Simulation summary

* Fr2Pt3Te4 (Fmmm): r2SCAN+rVV10 effective hole mass parallel to b 0.49 mₑ, m<sub>h</sub>* (∥ c) 1.6 mₑ, hole mass along the a-axis 1.7 mₑ
* C<sub>6</sub>H<sub>6</sub>N<sub>6</sub>O<sub>3</sub> (P2<sub>1</sub>/m, #11): HSE06 computed lowest direct bandgap 3.27 eV, computed SOC-corrected band gap 3.27 eV